Compound  Space group  Method  log-log slope of magnetic moment versus volume  K [GPa]
MnPt₆Cu  #225  r2SCAN  0.42  233
TaSeS  P-3m1  r2SCAN+rVV10  0.82  35.4